Q: What does Slack's formula on r²SCAN's elastic constants give for monoclinic ScGaO3 (space group C2/m)?
A: The lattice thermal conductivity at 300 K by Slack's formula is 9.1 W/(m K).